Calculated properties

Crystal & Symmetry & Functional & ΔE relative to P63/mmc [meV atom⁻¹] \\
\hline
titanium(IV) oxide & I4_1/amd & GFN1-xTB (tight binding) & -1.56 \\